formula & method & remark & calculated Tauc gap [eV] & refractive index at 633 nm \\
\hline
amorphous tantalum silicon oxide (Ta$_{0.62}$Si$_{0.38}$O$_{2.31}$) & r²SCAN with HSE06's shift & a learned potential made the glass & 4.897 & 1.867 \\